{"compound": "YRhInGa₄", "space_group": "P4/mmm", "method": "r²SCAN", "volume of the conventional unit cell [Å³]": 132.1, "number of formula units Z": 1}
{"compound": "LiI2", "space_group": "P-1", "method": "SevenNet-l3i5 (machine-learned potential)", "unit cell volume (6 atoms) [Å³]": 228.4}
{"compound": "KAg₃Br₄", "space_group": "Pm3̄m", "method": "PET-OMAD-S (machine-learned potential)", "cell volume (8 atoms) [Å³]": 201.2, "volume per atom [Å³]": 25.14}
{"compound": "Ga₄SnSb₂Te", "space_group": "I4̄", "method": "r²SCAN", "unit cell volume [Å³]": 470.4, "number of atoms in the cell": 16}